We ran DFT (r2SCAN) on CdBe3Se2Te2 (R3m) and found that its cell volume (hexagonal axes, 24 atoms) is 543.8 Å³.
When orthorhombic Co2 Hf4 Ni1 Pd1 (Pmm2, no. 25) is calculated with DFT (r2SCAN), the cell volume (16 atoms) is 261.0 Å³.
We ran DFT-PBEsol on cubic As2 O7 Os2 (Fd-3m, no. 227) and found that its cell volume (88 atoms) is 975.6 Å³.
When monoclinic F7 Hg1 Y2 (C2/m, no. 12) is calculated with DFT-PBE, the cell volume is 591.2 Å³, the number of atoms in the cell is 40 and the volume per atom is 14.78 Å³.
When rock-salt ScS is calculated with DFT-PBEsol, the cell volume is 136.3 Å³ and the number of formula units Z is 4.
When Ti4VSe8 (C2/m) is calculated with PET-OMat-S (machine-learned potential), the cell volume (26 atoms) is 539.7 Å³.
We ran hybrid DFT (HSE06) on Ga2Al2In3P7 (Imm2) and found that its cell volume is 631.0 Å³, its number of formula units Z is 2 and its volume per atom is 22.54 Å³.
When orthorhombic Ge1 Pt4 (Cmmm, no. 65) is calculated with hybrid DFT (HSE06), the cell volume is 159.8 Å³ and the number of atoms in the cell is 10.
When NaFeClBr3 (P1) is calculated with DFT-PBEsol, the cell volume (6 atoms) is 204.4 Å³.
We ran DFT-PBEsol on ZrNi2Sn (P63/mmc) and found that its cell volume (Z = 2) is 124.5 Å³.
We ran PET-OMat-S (machine-learned potential) on orthorhombic As4 Cd2 Ge1 Sn1 (Aem2, no. 39) and found that its cell volume is 902.5 Å³ and its number of formula units Z is 4.
We ran DFT-PBEsol on hexagonal Ag1 O2 Sc1 (P63/mmc, no. 194) and found that its cell volume is 108.6 Å³, its number of formula units Z is 2 and its volume per atom is 13.57 Å³.
When orthorhombic YMnO3 (Pnma) is calculated with PBE+U, the cell volume is 234.8 Å³ and the number of formula units Z is 4.
We ran r2SCAN+U+rVV10 on tetragonal Cu1 Mo3 O24 Ra8 Y4 (I4/mmm, no. 139) and found that its cell volume is 1218 Å³ and its number of atoms in the cell is 80.
We ran hybrid DFT (HSE06) on rhombohedral B1 Be2 F2 O3 Rb1 (R32, no. 155) and found that its cell volume (hexagonal axes) is 346.1 Å³ and its number of formula units Z is 3.
When monoclinic As1 Ba3 Hf3 P5 (Cm, no. 8) is calculated with PET-OMat-S (machine-learned potential), the cell volume (Z = 2) is 602.4 Å³.
We ran DFT-PBE on zinc-blende ZnSe (F-43m) and found that its cell volume is 194.7 Å³, its number of atoms in the cell is 8 and its volume per atom is 24.34 Å³.
We ran DFT (r2SCAN) on CaLaPd2In4 (Amm2) and found that its cell volume is 373.0 Å³ and its number of atoms in the cell is 16.
When tetragonal O3 Sr1 Ti1 (P4mm, no. 99) is calculated with DFT-PBEsol, the cell volume (Z = 1) is 59.19 Å³.
When rhombohedral Ba1 O2 Sr1 (R-3m, no. 166) is calculated with r2SCAN0, the cell volume (hexagonal axes) is 226.9 Å³ and the number of formula units Z is 3.
We ran SevenNet-l3i5 (machine-learned potential) on hexagonal Ge1 Si1 (P63/mmc, no. 194) and found that its cell volume is 71.84 Å³ and its number of formula units Z is 2.
When orthorhombic C2 N2 O1 (Cmce, no. 64) is calculated with rVV10, the cell volume is 675.4 Å³ and the number of atoms in the cell is 40.
When HfSi3Ge3C7 (Cm) is calculated with DFT-PBEsol, the cell volume is 328.0 Å³, the number of atoms in the cell is 28 and the volume per atom is 11.71 Å³.
We ran DFT-PBEsol on orthorhombic O7 Te1 Zr4 (Pmm2, no. 25) and found that its cell volume (12 atoms) is 168.7 Å³ and its volume per atom is 14.06 Å³.